First-principles data

Formula	Symmetry	System	Theory	Remark	Electron mobility at 300 K (mean over directions) [cm²/(V s)]	Electron mobility at 300 K (in the strained plane, on average) [cm²/(V s)]	Electron mobility at 300 K (normal to the strained plane) [cm²/(V s)]	Hole mobility at 300 K (normal to the strained plane) [cm²/(V s)]
SnSi$_{2}$	I-4m2	(001)-plane biaxial strain: -2%	PBEsol on HSE06 bands + spin-orbit coupling	doubtful	1064	865.6	1461	5708